Computed values

When YbSe [#221] is calculated with HSE06, the calculated Eg is 0.72 eV. In experiments on YbSe (Fm-3m), the optical gap is 1.5 eV (optical absorption).

When ZrGe2O6 [P42/mnm] is calculated with HSE06, the calculated Eg is 4.45 eV.

We ran r2SCAN+U on ferropseudobrookite (FeTi2O5) and found that its calculated Eg is 1.46 eV.

When Np2Ru3Si [#166] is calculated with r2SCAN, the calculated Eg is 0.00 eV.

When ZnZr2Sn [I4/mmm] is calculated with r2SCAN+SOC, the calculated Eg is 0.00 eV.

We ran HSE06 on KPbBiCl6 [#163] and found that its calculated Eg is 4.26 eV.

When GaCl2I [#12] is calculated with CAM-B3LYP, the calculated Eg is 6.81 eV.

We ran r2SCAN on Sc3AgN [#221] and found that its calculated Eg is 0.00 eV.

When CdI2-type SiS2 is calculated with HSE06, the calculated Eg is 2.23 eV.

When Mn(PO4)F [#14] is calculated with r2SCAN+U, the calculated Eg is 1.24 eV.

When CoPtAs [#216] is calculated with WC, the calculated Eg is 0.00 eV.

We ran BLYP on BaZnGa2Al [#119] and found that its calculated Eg is 0.00 eV.